DFT results

a search for hops corrected in HSE06 (with a learned potential, which alone relaxed some or all structures) run on 2H-BaNiO3 (space group P6_3/mmc), ion: Cu, by: interstitial, directions: 1 finished: migration barrier for interstitial Cu along the easiest path, by HSE06 = 0.917 eV
a search for hops corrected in HSE06 (with a learned potential, which alone relaxed some or all structures) run on ZrMoN2 (space group Pnma) (remark: here with no correction for the supercell's size) finished: migration barrier for interstitial Cu along the easiest path, by HSE06 = 0.329 eV